Computed values

At the r²SCAN level, MnFeGe in Pmmn (external pressure of 6 GPa) shows a distance from Mn to its farthest first-shell neighbor of 3.129 angstrom and a volumetric strain of -4.107 %.